DFT results

## AgFeO4 (space group P-1), at 300 K
r2SCAN+U results
lattice thermal conductivity within one 100 nm grain (a): 3.1 W/(m K)
lattice thermal conductivity within one 100 nm grain (b): 4.1 W/(m K)
lattice thermal conductivity within one 100 nm grain (c): 3.5 W/(m K)

## BiNiPuO6 (space group P-31c)
r2SCAN+U results
volume: 13.5 Å³ per atom

## Cu10MgO2(PO4)6 (space group P-1)
r2SCAN shifted to the HSE06 gap results
onset of direct absorption at 1 per μm: 3.70 eV
calculated onset above band gap: 0.02 eV
onset of direct absorption at 10 per μm: 3.88 eV
direct absorption at 589 nm: 0.00 per μm
efficiency of an ideal solar cell 0.5 μm thick by direct absorption: 0.6 %

## Ti6ZnBi (space group Pm-3), (111) surface, terminated by a half layer of Zn, with 3 Ti beneath
DFT (r2SCAN) results
outer atoms move out from slab middle (Zn): -0.44 Å

## La4SnAs2S (space group P2/m)
r2SCAN+rVV10 results
bulk modulus: 66 GPa

## Sr2GeO4 (space group Fddd), F replacing O, in the growth that favours it most
r2SCAN with HSE06 band edges results
formation energy with Fermi level in mid gap: 0.69 eV

## KSnFI2 (space group P21/m), -3% biaxial strain in the (001) plane
r2SCAN+D3(BJ) results
calculated smallest direct gap: 3.125 eV

## HfZrO4(001) (P21) [ferroelectric hafnia (100)]/Zr3GeO8(001) (I-42m) interface
r2SCAN+rVV10 results
work of separation: 3.38 J/m²
shortest distance across: 2.14 Å
interface dipole: 0.113 eV

## BaMg2V2O8 (space group R-3)
DFT (r2SCAN) results
bulk modulus: 74 GPa

## LaCuGe (space group P63/mmc)
DFT (r2SCAN) results
wavelength (dip in reflectance): 520 nm
reflectance (dip in reflectance): 39 %

## Rb3MgH5 (space group I4/mcm), neutral vacant H site, site 4c at 0 0 0, H-rich
DFT (r2SCAN) results
unrelaxed formation energy: 1.11 eV
change of net moment: 1 μB

## RbCrCl3 (space group C2/c)
r2SCAN+U+rVV10 shifted to the HSE06 gap results
refractive index at 589 nm (along b): 1.72
refractive index at 589 nm (at 25° from a): 1.72
refractive index at 589 nm (at 22° from c): 1.77

## BaSr5Pt3 (space group P2/m)
DFT (r2SCAN) results
field gradient Vzz (Ba): -4.31 ×10²¹ V/m²
field gradient's asymmetry (Ba): 0.98
quadrupole coupling size (Ba): 24.6 MHz
highest NQR line (Ba): 14.1 MHz

## A-La2O3
DFT (r2SCAN) results
electron density of states mass: 2.9 m_e
effective density of conduction states at 300 K: 1.3e+20 per cm³
distance to the next conduction band: 0.80 eV
hole mass: 2.4 m_e
hole density of states mass: 9.8 m_e
effective density of valence states at 300 K: 7.8e+20 per cm³

## Y2TaN3O (space group Immm), at 5 GPa
N12-SX results
calculated smallest direct gap: 1.290 eV

## Sc4Sn (space group Imma)
DFT (r2SCAN) results
magnetic moment: 0.63 μB per atom

## Ti2NbP2 (space group P4/mbm)
DFT (r2SCAN) results
interband ε2 (0.5 eV): 88
interband ε2 (0.75 eV): 48
interband ε2 (1 eV): 41
interband ε2 (1.25 eV): 37
interband ε2 (1.5 eV): 25
interband ε2 (2 eV): 17

## CsNaSb (space group I4/mmm)
DFT (r2SCAN) results
formation energy: -0.54 eV per atom

## IrBi2 (space group P21/c), holes
HSE06+SOC results
Seebeck coefficient at 900 K (doping 1e+18 per cm³): 2 μV/K
Seebeck coefficient at 900 K (doping 1e+19 per cm³): 28 μV/K
Seebeck coefficient at 900 K (doping 1e+20 per cm³): 184 μV/K
Seebeck coefficient at 900 K (doping 1e+21 per cm³): 125 μV/K

## GdTa3O9 (space group P21/m)
r2SCAN and HSE06 results
remark: has imaginary modes
electronic permittivity: 4.55
refractive index: 2.13
birefringence: 0.102
reflectance below the gap: 0.131
electronic polarisability: 21.1 Å³ per formula unit
highest polar longitudinal frequency: 954 cm-1

## Fe4Co2GeSi (space group P-4m2)
DFT (r2SCAN) results
log moment slope with log volume: 1.46
hydrostatic bulk modulus: 189 GPa

## HfCrSi (space group P4/nmm)
DFT (r2SCAN) results
formation energy: -0.61 eV per atom

## YbCo6Ge6 (space group P6/mmm)
DFT (r2SCAN) results
plasma frequency: 2.43 eV
rms Fermi velocity: 2.47 ×10⁵ m/s
resistivity times mean free path: 22.7 ×10⁻¹⁶ Ω m²
lowest plasma frequency: 2.28 eV
highest plasma frequency: 2.70 eV
resistivity times mean free path along best axis: 20.4 ×10⁻¹⁶ Ω m²

## C14H16N2O2S4 (space group P21/c)
r2SCAN+rVV10 results
hole mass (at 2° from a): 12 m_e
hole mass (along b): 24 m_e
hole mass (at 2° from the normal to the ab plane): 43 m_e

## TaWS2Se2 (space group Pm)
r2SCAN+D3(BJ) results
density of states within about 0.4 eV of the Fermi level: 0.310 states/eV per atom

## MoReOsB6 (space group Ama2)
DFT (r2SCAN) results
volume: 9.1 Å³ per atom

## BaLaS2F (space group P4/nmm), +0.5% biaxial strain in the (100) plane
revPBE0 results
lowest optical phonon at the zone centre (negative if imaginary): 18.01 cm⁻¹

## Tl3(SeO4)2 (space group R-3m)
r2SCAN+rVV10 results
electrons per atom (filled shells, Tl 6s): 1.7
band centre from the Fermi level (filled shells, Tl 6s): -3.44 eV
electrons per atom (filled shells, Tl 6p): 0.6
band centre from the Fermi level (filled shells, Tl 6p): -4.57 eV
electrons per atom (filled shells, Se 4p): 1.4
band centre from the Fermi level (filled shells, Se 4p): -6.77 eV

## SrSiO3 (space group P-1)
DFT (r2SCAN) results
calculated band gap: 5.15 eV

## GaAlP2 (space group P3m1)
DFT-PBEsol results
static dielectric constant: 11.5

## Cu4SiP10 (space group R3m)
DFT (r2SCAN) results
interband ε2 (0.5 eV): 0.45
interband ε2 (0.75 eV): 0.49
interband ε2 (1 eV): 2.8
interband ε2 (1.25 eV): 3.7
interband ε2 (1.5 eV): 7.3
interband ε2 (2 eV): 9.8

## MnRh5 (space group Amm2)
DFT (r2SCAN) results
calculated band gap: 0.00 eV